Calculated properties

AgN2Te (space group P-1) was studied in optB88-vdW, where its unit cell volume (8 atoms) equals 213.1 Å³.
AgPbSeF (space group P4/nmm) was studied in DFT (PBEsol), where its unit cell volume equals 156.4 Å³ and its number of atoms in the cell equals 8.
In7 Pd22 V3 (space group #69) was studied in DFT (r2SCAN), where its unit cell volume equals 4045 Å³ and its number of formula units Z equals 8.
Within MACE-MPA-0 (machine-learned potential), Hg1 Mn3 Te4 (space group #160) (remark: not the ground state) is found to have a unit cell volume (hexagonal axes, 24 atoms) of 817.0 Å³.
Within MACE-MPA-0 (machine-learned potential), InAl3Sb2As2 (space group R3m) is found to have a unit cell volume (hexagonal axes) of 666.8 Å³ and a number of atoms in the cell of 24.
Within optPBE-vdW, CaYSeS (space group R3m) is found to have a unit cell volume (hexagonal axes, 12 atoms) of 283.2 Å³ and a volume per atom of 23.60 Å³.
Within DFT (r2SCAN), Ba3 Hf2 O9 Pb1 (space group #164) is found to have a unit cell volume (Z = 1) of 223.9 Å³.
In6 Mg1 Te7 (space group #148) was studied in DFT (r2SCAN), where its unit cell volume (hexagonal axes, 42 atoms) equals 1251 Å³ and its volume per atom equals 29.79 Å³.
Cd4 S1 Se3 (space group #6) was studied in DFT (r2SCAN), where its unit cell volume equals 223.7 Å³, its number of atoms in the cell equals 8 and its volume per atom equals 27.96 Å³.
Within DFT (r2SCAN), N1 Sc4 Sn2 (space group #139) is found to have a unit cell volume of 286.0 Å³ and a number of formula units Z of 2.
Within SevenNet-l3i5 (machine-learned potential), Ga4 Ni3 Pd1 Pt4 (space group #8) is found to have a unit cell volume of 341.5 Å³ and a number of formula units Z of 2.
Within DFT (r2SCAN), Al3 O10 Si2 Y1 (space group #34) is found to have a unit cell volume (Z = 2) of 385.8 Å³ and a volume per atom of 12.06 Å³.